Calculated properties

Within vdW-DF-C09, Lu6Te2S (space group #12) is found to have a N(E) within ~0.2 eV of E_F of 1.102 states/eV per atom.

Within DFT-PBEsol, Li2Be2PAs (space group #187) is found to have a formation energy per atom of -0.48 eV/atom.

Within MS1, a neutral vacant Li site in Li3BaTa4O12 (space group #204) (40-atom simulation cell, with respect to the elemental phases) (remark: doubtful: it includes the strain energy of another functional's geometry) is found to have an E_f of 1.53 eV.

Within r²SCAN+rVV10, BaLaMn2Se5 (space group P4/mmm) is found to have an optical dielectric constant (real part, 633 nm) of 8.6 and an optical dielectric constant (imaginary part, 633 nm) of 2.2.